{"compound": "Pt5MnSb", "space_group": "P4/mmm", "system": "121Sb Mössbauer spectrum", "method": "DFT (r2SCAN)", "isomer shift (IS) at the Sb site relative to InSb [mm/s]": 2.37, "Sb quadrupole coupling constant [mm/s]": 1.29, "electric field gradient Vzz at Sb [×10²¹ V/m²]": -2.93, "quadrupole asymmetry parameter for antimony": 0.00}